| Compound | System | Theory | Remark | Result |
|---|---|---|---|---|
| a-O-Zr-Al (18.2 at.% Zr and 18.2 at.% Al, balance O) | point defect C_O | HSE06 hybrid DFT | this method failed its lab check; a learned potential made the glass | SD of the (+2/+1) level above E_V over sites 0.41 eV; SD of the (+1/0) level above E_V over sites 0.38 eV; SD of the (0/-1) level above E_V over sites 0.57 eV; SD of the (-1/-2) level above E_V over sites 0.55 eV; SD of the (+2/0) level above E_V over sites 0.37 eV; SD of the (+1/-1) level above E_V over sites 0.25 eV |
| a-O-In-Ga-Zn (14.3 at.% In, 14.3 at.% Ga and 14.3 at.% Zn, balance O) | point defect Pb_In | HSE06 hybrid DFT | this method failed its lab check; a learned potential made the glass | SD of the (+1/0) level above E_V over sites 0.33 eV; SD of the (0/-1) level above E_V over sites 0.34 eV; SD of the (+1/-1) level above E_V over sites 0.31 eV |
| amorphous Ta2O5 | F on O's site | HSE06 hybrid DFT | this method failed its lab check; a learned potential made the glass | SD of the (+1/0) level above E_V over sites 0.13 eV |
| a-O-Al-Si (25 at.% Al and 12.5 at.% Si, balance O) | point defect La_Al | HSE06 hybrid DFT | this method failed its lab check; a learned potential made the glass; HSE06 spreads holes too much in silica | SD of the (+1/0) level above E_V over sites 0.34 eV |